Computed values

Q: What does SevenNet-l3i5 (machine-learned potential) give for Co$_2$PtNi$_4$ (Imm2)?
A: The conventional cell volume is 162.1 Å³ and the number of atoms in the cell is 14.

Task: estimate the PBE result for Fe2Co2Ni (C2/m).
Answer: conventional cell volume (10 atoms) 112.7 Å³

Task: estimate the GAM result for CaTaNO2 (I4/mcm, #140).
Answer: conventional cell volume (20 atoms) 250.1 Å³

Task: estimate the BEEF-vdW result for alpha-Zr (P63/mmc).
Answer: conventional cell volume 46.96 Å³ and number of atoms in the cell 2

Q: What does SG4 give for CaZnSi (Imma)?
A: The conventional cell volume is 217.9 Å³ and the number of formula units Z is 4.

Q: What does r2SCAN give for Al6N5Sb (Cm)?
A: The conventional cell volume is 306.1 Å³ and the number of atoms in the cell is 24.

Q: What does r2SCAN+SOC give for ordered Ba$_{0.5}$Ca$_{0.5}$AuZn (P$\bar{3}$m1)?
A: The conventional cell volume is 146.7 Å³, the number of atoms in the cell is 6 and the volume per atom is 24.44 Å³.

Q: What does SevenNet-l3i5 (machine-learned potential) give for InGa$_2$Bi$_3$ (P3m1)?
A: The conventional cell volume (6 atoms) is 213.8 Å³.

Q: What does r2SCAN give for InGa$_2$BN$_4$ (R3m)?
A: The conventional cell volume (hexagonal axes, 24 atoms) is 264.6 Å³ and the volume per atom is 11.02 Å³.

Q: What does PBE+D3 give for FeI2 (P-3m1) (remark: D3 may have made this false)?
A: The conventional cell volume (Z = 1) is 89.82 Å³.

Q: What does r2SCAN+rVV10 give for ordered Cs$_{0.8}$Rb$_{0.2}$Cl (I4/mmm)?
A: The conventional cell volume (20 atoms) is 806.4 Å³ and the volume per atom is 40.32 Å³.

Q: What does PBEsol give for Ta$_3$Ir$_4$Co (P4/mmm)?
A: The conventional cell volume (8 atoms) is 118.8 Å³.

Q: What does PET-MAD-S 1.6 (machine-learned potential) give for K$_2$ScAlF$_4$Cl$_4$ (I4/mmm)?
A: The conventional cell volume is 486.5 Å³ and the number of formula units Z is 2.

Task: estimate the PET-OMat-S (machine-learned potential) result for BaTl$_2$ (P6/mmm).
Answer: conventional cell volume (3 atoms) 107.8 Å³

Q: What does PET-OMAD-S (machine-learned potential) give for La$_4$N$_2$S$_3$ (Pnnm) (remark: doubtful: it relaxed to a cell whose proportions differ from the given one's by over 8%)?
A: The conventional cell volume is 434.3 Å³, the number of formula units Z is 2 and the volume per atom is 24.13 Å³.

Q: What does r2SCAN give for Hf2FeNi6 (C2/m)?
A: The conventional cell volume (18 atoms) is 227.8 Å³.